Calculated properties

* Mg3Ta6O11 (P-3m1): DFT (r2SCAN) ⟨q_Bader⟩(Mg) 1.75 e, ⟨q_Bader⟩(Ta) 1.75 e, ⟨q_Bader⟩(O) -1.43 e